Simulation summary

grossular (Ca3Al2Si3O12); r2SCANh; Debye temperature (Θ_D): 839 K [experiment: Debye temperature = 824 K (grossular garnet, 300 K)]